Simulation summary

- Ag2MgSnTe4 [I-4], temperature: 900, carriers: electrons, doping: 19: r²SCAN ratio of the maximum n-type power factor along the best axis to the worst-axis power factor at the same carrier concentration (AMSET, 900 K) 1.9, peak n-type ZT at 900 K with an assumed lattice thermal conductivity 0.72, deformation potential Ξ of the conduction band 3.9 eV, ε∞ used in AMSET 9.4